{"compound": "BaAuInGe2", "space_group": "I-4m2", "method": "DFT (r2SCAN)", "D_calc [g cm⁻³]": 8.093, "⟨dNN⟩ [Å]": 2.846, "lattice parameter a [Å]": 4.722, "unit cell dimension c [Å]": 10.94, "average nearest-neighbor distance at the 4-coordinate In site [Å]": 2.775}
{"compound": "AlB2-type ScB2", "space_group": "P6/mmm", "method": "DFT (r2SCAN)", "D_calc [g cm⁻³]": 3.67, "decomposition energy (negative if stable) [meV/atom]": -463, "cohesive energy per atom [eV atom⁻¹]": 6.37, "electronic density of states at the Fermi level N(EF) [per eV per atom]": 0.28, "experimental value": "density 3.65 g/cm³"}